- Cs2MoO2F4 in Cmc21, #36: r²SCAN shifted to the HSE06 gap optical absorption edge at 1 μm⁻¹ (direct transitions only) 5.52 eV, calculated absorption edge offset above E_g 0.25 eV, optical absorption edge at 10 μm⁻¹ (direct transitions only) 6.07 eV, α_direct at λ = 589 nm 0.00 per μm, photovoltaic efficiency limit of a 0.5 μm film from direct optical transitions 0.0 %
- Na4Y3ScO8 in R-3m, #166: r²SCAN shifted to the HSE06 gap optical absorption edge at 1 μm⁻¹ (direct transitions only) 6.21 eV, calculated absorption edge offset above E_g 0.33 eV, optical absorption edge at 10 μm⁻¹ (direct transitions only) 6.40 eV, α_direct at λ = 589 nm 0.00 per μm, photovoltaic efficiency limit of a 0.5 μm film from direct optical transitions 0.0 %
- C17H14ClNO2 in P-1: r²SCAN+rVV10 shifted to the HSE06 gap optical absorption edge at 1 μm⁻¹ (direct transitions only) 3.57 eV, calculated absorption edge offset above E_g 0.06 eV, optical absorption edge at 10 μm⁻¹ (direct transitions only) 3.57 eV, α_direct at λ = 589 nm 0.00 per μm, photovoltaic efficiency limit of a 0.5 μm film from direct optical transitions 1.0 %
- RbBa2Mn2F11 in I4/mmm, #139: r²SCAN+U shifted to the HSE06 gap optical absorption edge at 1 μm⁻¹ (direct transitions only) 3.75 eV, calculated absorption edge offset above E_g 0.09 eV, optical absorption edge at 10 μm⁻¹ (direct transitions only) 6.64 eV, α_direct at λ = 589 nm 0.00 per μm, photovoltaic efficiency limit of a 0.5 μm film from direct optical transitions 0.4 %
- LiBa2NpO6 in C2/m, #12: r²SCAN shifted to the HSE06 gap optical absorption edge at 1 μm⁻¹ (direct transitions only) 3.79 eV, calculated absorption edge offset above E_g 0.82 eV, optical absorption edge at 10 μm⁻¹ (direct transitions only) 4.11 eV, α_direct at λ = 589 nm 0.00 per μm, photovoltaic efficiency limit of a 0.5 μm film from direct optical transitions 1.4 %
- K2BaS12O12 in P2/c, #13: r²SCAN shifted to the HSE06 gap optical absorption edge at 1 μm⁻¹ (direct transitions only) 4.02 eV, calculated absorption edge offset above E_g 0.07 eV, optical absorption edge at 10 μm⁻¹ (direct transitions only) 4.27 eV, α_direct at λ = 589 nm 0.00 per μm, photovoltaic efficiency limit of a 0.5 μm film from direct optical transitions 0.0 %
- K2CuMgCl5 in Cmc21, #36: r²SCAN+rVV10 shifted to the HSE06 gap optical absorption edge at 1 μm⁻¹ (direct transitions only) 4.26 eV, calculated absorption edge offset above E_g 0.33 eV, optical absorption edge at 10 μm⁻¹ (direct transitions only) 6.69 eV, α_direct at λ = 589 nm 0.00 per μm, photovoltaic efficiency limit of a 0.5 μm film from direct optical transitions 0.0 %
- MnC6O2N6H8 in C2/m: r²SCAN+rVV10 shifted to the HSE06 gap optical absorption edge at 1 μm⁻¹ (direct transitions only) 5.26 eV, calculated absorption edge offset above E_g 0.12 eV, optical absorption edge at 10 μm⁻¹ (direct transitions only) 6.62 eV, α_direct at λ = 589 nm 0.00 per μm, photovoltaic efficiency limit of a 0.5 μm film from direct optical transitions 0.0 %
- KCaPmBr6 in P-31c: r²SCAN+rVV10 shifted to the HSE06 gap (remark: 4f levels left out) optical absorption edge at 1 μm⁻¹ (direct transitions only) 5.56 eV, calculated absorption edge offset above E_g 0.08 eV, optical absorption edge at 10 μm⁻¹ (direct transitions only) 5.66 eV, α_direct at λ = 589 nm 0.00 per μm, photovoltaic efficiency limit of a 0.5 μm film from direct optical transitions 0.0 %
- C11H15NO in P-1, #2: r²SCAN+rVV10 shifted to the HSE06 gap optical absorption edge at 1 μm⁻¹ (direct transitions only) 5.24 eV, calculated absorption edge offset above E_g 0.21 eV, optical absorption edge at 10 μm⁻¹ (direct transitions only) 5.51 eV, α_direct at λ = 589 nm 0.00 per μm, photovoltaic efficiency limit of a 0.5 μm film from direct optical transitions 0.0 %
- Nb9O21(PO4) in I-4, #82: r²SCAN shifted to the HSE06 gap optical absorption edge at 1 μm⁻¹ (direct transitions only) 4.26 eV, calculated absorption edge offset above E_g 0.57 eV, optical absorption edge at 10 μm⁻¹ (direct transitions only) 4.62 eV, α_direct at λ = 589 nm 0.00 per μm, photovoltaic efficiency limit of a 0.5 μm film from direct optical transitions 0.0 %
- Mg30ZnMnO32 in P4/mmm: r²SCAN+U shifted to the HSE06 gap optical absorption edge at 1 μm⁻¹ (direct transitions only) 5.91 eV, calculated absorption edge offset above E_g 1.71 eV, optical absorption edge at 10 μm⁻¹ (direct transitions only) 6.69 eV, α_direct at λ = 589 nm 0.00 per μm, photovoltaic efficiency limit of a 0.5 μm film from direct optical transitions 0.0 %